DFT results

(100)-oriented TiTc2Si surface (Fm-3m) by DFT (r2SCAN) => surface energy 2.33 J/m2
C2H6BaN8O4 (C2/c) by hybrid DFT (HSE06) => computed least direct gap 5.20 eV, computed band gap with spin-orbit coupling 5.16 eV
Lu4Zr3O12 (P-1) by DFT (r2SCAN) => bulk over shear modulus 2.16, longitudinal sound speed 5.97 km/s, transverse sound speed 3.20 km/s, mean sound speed 3.57 km/s, Debye temperature 455 K, minimum lattice thermal conductivity 1.3 W/(m K)
HoTaO4 (P2/c), absolute temperature 600 K by DFT (r2SCAN) => lattice thermal conductivity within one 100 nm grain (a) 3.2 W/(m K), lattice thermal conductivity within one 100 nm grain (b) 2.3 W/(m K), lattice thermal conductivity within one 100 nm grain (c) 3.2 W/(m K)